First-principles data

Calculations on Hf2TiSSe5 (space group P3m1) with r2SCAN+D3(BJ) yield a lowest optical-branch frequency at the BZ center (negative for an imaginary mode) of 18.82 cm^-1. Calculations on Ag₂LaSrP₂ (space group No. 164) with PET-MAD-S 1.6 (machine-learned potential) yield a lowest optical-branch frequency at the BZ center (negative for an imaginary mode) of 81.00 cm^-1.